Calculations on tetragonal RuNiCuAl in P4mm with AM05 yield a DOS within ~0.2 eV of E_F of 0.983 states/eV per atom and a mean Fermi velocity ⟨v_F⟩ of 2.904 10⁵ m/s.